Hf2TiCN2 in Imm2 by SevenNet-l3i5 (machine-learned potential) → volume of the conventional unit cell 136.2 Å³, number of formula units Z 2
Ta3Nb5 in Im-3m by HSE12+SOC → volume of the conventional unit cell 287.4 Å³, number of atoms in the cell 16
TiTaC2 in R3m by r2SCAN → volume of the conventional unit cell (hexagonal axes, 12 atoms) 130.8 Å³
Ba2Sn3O8 in P2_1/m by r2SCAN0 → volume of the conventional unit cell (26 atoms) 465.7 Å³, volume per atom 17.91 Å³
KVSe2 in C2/c by MACE-MPA-0 (machine-learned potential) (remark: doubtful: it relaxed to a cell whose proportions differ from the given one's by over 8%) → volume of the conventional unit cell (Z = 4) 468.8 Å³
CdHg2S3 in Cc by PBEsol → volume of the conventional unit cell 606.8 Å³, number of atoms in the cell 24, volume per atom 25.28 Å³
WTaMoRu in P4mm by SevenNet-l3i5 (machine-learned potential) → volume of the conventional unit cell 64.29 Å³, number of atoms in the cell 4, volume per atom 16.07 Å³
CsZrF5 in C2/c by r2SCAN → volume of the conventional unit cell 549.1 Å³, number of formula units Z 4, volume per atom 19.61 Å³
Cu2HgTiSe2Te2 in C2 by MACE-MPA-0 (machine-learned potential) → volume of the conventional unit cell (16 atoms) 433.0 Å³
MnFe2Pt2Ni7 in Pmmm by PBE → volume of the conventional unit cell 145.5 Å³, number of atoms in the cell 12
BiTaTe4 in P-6m2 by PBE+D3(BJ) → volume of the conventional unit cell 170.1 Å³, number of atoms in the cell 6
Ba2CoSe2O6Cl2 in Pnnm by MACE-MPA-0 (machine-learned potential) → volume of the conventional unit cell (26 atoms) 486.5 Å³, volume per atom 18.71 Å³